First-principles data

potassium phosphide(10-10) surface [P6₃/mmc, no. 194], terminated by half a plane of K over K₂P, from the bulk band edges by HSE06 -> surface electron affinity 1.3 eV
CuH₃Sr [Cmc2₁, no. 36], under 5 GPa pressure by PBEsol (remark: without LO-TO splitting) -> highest zone-center phonon 1614 cm-1
indium oxide [C2/m, no. 12] by r²SCAN -> static dielectric constant 16
Sr2Ni2Si5Ge [Amm2], at 4 GPa by r²SCAN -> lowest optical phonon at the zone centre (negative if imaginary) 113.9 cm⁻¹
Ag₂AlF₅ [Immm, no. 71] by HSE06 -> computed smallest direct gap 3.591 eV
C₁₂H₁₄N₂O₄S [Pc, no. 7] by r2SCAN+rVV10 -> energy above hull 179 meV/atom, cohesive energy 4.83 eV/atom, density 1.51 g/cm³
BaPd3Sn [Imma] by r²SCAN -> mean Bader basin volume (Ba) 27.7 Å³, mean Bader basin volume (Pd) 23.1 Å³, mean Bader basin volume (Sn) 23.2 Å³
Y6IrCu5 [Cmmm] by r²SCAN -> states at the Fermi level 0.64 per eV per atom
kyawthuite (bismuth antimonate) [C2/c, no. 15] by r²SCAN -> lattice thermal conductivity along a at 300 K by the Boltzmann equation in r2SCAN 8.56 W/(m K), lattice thermal conductivity along b at 300 K by the Boltzmann equation in r2SCAN 7.07 W/(m K), lattice thermal conductivity along c at 300 K by the Boltzmann equation in r2SCAN 9.57 W/(m K), free path beyond which half of the heat is carried at 300 K by the Boltzmann equation in r2SCAN 34.7 nm, mean lattice thermal conductivity with one isotope of each element at 300 K by the Boltzmann equation in r2SCAN 8.03 W/(m K), share of the heat-carrying phonons' scattering that is by four-phonon collisions at 300 K by the Boltzmann equation in r2SCAN 7.8 %
As₄Cr₃Ni [P2/m, no. 10] by r²SCAN -> states at the Fermi level per eV per atom of its element (Cr 3d) 0.26, states at the Fermi level per eV per atom of its element (Ni 3d) 0.25, states at the Fermi level per eV per atom of its element (As 4s) 0.017, states at the Fermi level per eV per atom of its element (As 4p) 0.22
O₂S₃Sb₂Sr₂ [C2/m, no. 12], biaxial ε∥ = -1.2%, (001) plane by r²SCAN -> longest distance from S to its first shell of neighbours 3.352 Å, strain normal to the (001) plane 0.698 %
IrO₄Ru [Cmmm, no. 65], (1,1) superlattice by PBEsol -> formation energy -1.0 eV/atom